Within PBEsol+DMFT, NbTaC (P21/m) is found to have a Sommerfeld coefficient of 1.809 mJ/(mol K²).
tetragonal MnAl$_{3}$ (#136) was studied in DFT (r2SCAN), where its distance to the convex hull equals 90 meV/atom, its atomisation energy per atom equals 3.63 eV per atom, its DOS at the Fermi level equals 0.10 per eV per atom, its bare Sommerfeld coefficient equals 0.92 mJ/(mol K²) and its volumetric mass density equals 3.47 g/cm³. In the lab, MnAl3 (phase not stated) shows a density of 3.896 g/cm³ (X-ray).
Within DFT (r2SCAN), orthorhombic Ca$_{3}$Pd$_{4}$Ge$_{4}$ (#71) is found to have an isochoric heat capacity C$_{V}$ at T = 50 K of 100 J/(mol K), an isochoric heat capacity C$_{V}$ at T = 100 K of 195 J/(mol K), an isochoric heat capacity C$_{V}$ at T = 200 K of 250 J/(mol K), an isochoric heat capacity C$_{V}$ at T = 298 K of 263 J/(mol K), an isochoric heat capacity C$_{V}$ at T = 600 K of 272 J/(mol K) and an isochoric heat capacity C$_{V}$ at T = 1000 K of 273 J/(mol K).
Within r2SCAN+rVV10, harmonic, monoclinic PrBi$_{3}$Se$_{6}$ (#11) is found to have a first phonon bandgap edge ratio f$_{upper}$/f$_{lower}$ from vdW-corrected r2SCAN (1 when no gap exists) of 1, a zero-point vibrational energy (ZPVE) from the r2SCAN meta-GGA of 20.4 meV/atom and a r2SCAN vibrational entropy at 298 K of 444 J/(mol K).